Calculated properties

cubic perovskite potassium manganese fluoride
functional: LAK
spin moment of Mn: 4.21 μB
measured: ordered moment 5 μB (perovskite, for Mn)